Simulation summary

[r²SCAN] scandium hafnium germanide ScHfGe4 [No. 38]: DOS at EF with SOC = 0.26 per eV per atom
[PBEsol] magnesium yttrium platinum germanide MgYPtGe2 [No. 119]: electronic DOS in a window of about ±0.2 eV centered on the Fermi energy = 0.196 states/eV per atom, arithmetic mean of the Voigt and Reuss shear moduli = 55.27 GPa, Hill Young's modulus EH = 141.5 GPa, elastic stiffness c11 = 163.5 GPa, elastic stiffness c12 = 74.51 GPa, elastic stiffness c13 = 75.90 GPa
[the study of a defect (r²SCAN, against HSE06's band edges, with one trapped carrier's self-interaction removed)] magnesium cadmium sulfide Mg3CdS4 [No. 31], Li replacing Mg: energy of formation of the defect with the Fermi energy at the gap centre, in the growth limit that favours it = 0.30 eV
[r²SCAN+rVV10] HfNi3 intermetallic [No. 59]: electronic DOS in a window of about ±0.2 eV centered on the Fermi energy = 0.434 states/eV per atom
[r²SCAN] Zr2VGe2 [P4/mbm]: ρλ along the worst axis = 36.3 ×10⁻¹⁶ Ω m²
[BLYP] TiCuAl6 intermetallic [No. 123], W replacing Ti, 1 in every 4 substituted: electronic DOS in a window of about ±0.4 eV centered on the Fermi energy = 0.514 states/eV per atom
[rMS-RPBEl] NbVFe intermetallic [No. 74]: electronic DOS in a window of about ±0.2 eV centered on the Fermi energy = 1.130 states/eV per atom
[r²SCAN+rVV10] C18H10Br2N2O2S [No. 15]: mean net atomic charge of C from Bader analysis = 0.10 e, mean net atomic charge of H from Bader analysis = 0.09 e, mean net atomic charge of O from Bader analysis = -1.37 e, mean net atomic charge of N from Bader analysis = -1.26 e, mean net atomic charge of S from Bader analysis = 2.66 e, mean net atomic charge of Br from Bader analysis = -0.06 e
[r²SCAN] RbAl(SeO4)2 [No. 164]: energy above the hull (EAH) = 62 meV per atom, cohesive energy per atom = 4.12 eV atom⁻¹, ρ_calc = 3.46 g cm⁻³
[r²SCAN] Ag2ZnIn intermetallic [No. 99]: mean Bader basin volume V_Bader of Ag = 18.7 Å^3, mean Bader basin volume V_Bader of Zn = 15.2 Å^3, mean Bader basin volume V_Bader of In = 20.0 Å^3
[r²SCAN+rVV10] potassium lithium uranium telluride KLiUTe3 [No. 63]: hole effective mass along a = 1.1 m_e, m*h,∥c = 1.5 m_e, hole effective mass along b = 3.0 m_e
[r²SCAN+rVV10] C2/m As2Te3(100) on R-3m NaRhO2(0001): work of separation (WoS) = 0.529 J m-2, minimum atom–atom distance between film and substrate = 2.96 angstrom, interface dipole Δ = 2.44 eV
[r²SCAN] calcium magnesium nitride Ca2MgN2 [No. 12], at the lattice parameters of Ca2MnN2: lowest optical-branch frequency at the BZ center (negative for an imaginary mode) = 153.3 cm-1
[r²SCAN+U] perovskite TlCrO3: net spin moment = 0.00 μB/atom
[r²SCAN + spin-orbit coupling] cobalt nickel platinum nitride CoNi2PtN [No. 123]: magneto-crystalline anisotropy energy density K_MCA = 2.32 MJ/m³, magnetic anisotropy energy (MAE) = 0.26 meV per magnetic atom, μ₀H_K = 8.4 T, magnetic hardness parameter κ = 2.47, upper bound on (BH)_max = 95 kJ/m³, μ₀M_spin = 0.69 T
[r²SCAN + spin-orbit coupling] Ca3As2P [No. 189], holes (remark: The undoped crystal's own electrons and holes change the coefficient by 10 μV/K or more up to 10¹⁹ per cm³ at 300 K, up to 10²⁰ at 600 K and up to 10²⁰ at 900 K, and the second set's often at heavier doping and lower temperature too. Those values, of which some even have their sign reversed, hang on the gap, and on giving electrons and holes the same relaxation time. r2SCAN usually makes a gap too narrow. HSE06 gives these bands a gap of 0.37 eV): largest ratio of power factor to scattering time at room temperature with a thermopower of at least 100 μV/K in magnitude = 3.4 ×10¹⁰ W/(m K² s), largest ratio of power factor to scattering time at 600 K with a thermopower of at least 100 μV/K in magnitude = 13 ×10¹⁰ W/(m K² s)